Computed values

Formula  Symmetry  Theory  Remark  net magnetic moment μ [μ_B/atom]  observed
K2MgSnSe4  I-42m  r2SCAN+rVV10  -  0.00  -
half-Heusler MnPtSn  -  r2SCAN+D4  -  1.31  saturation moment per atom = 1.17 μB (ground state)
Ti8Ni3Ag  P4/mmm  r2SCAN meta-GGA  -  0.00  -
Sc3S  Cmcm  r2SCAN meta-GGA  the magnetic order is undecided  0.00  -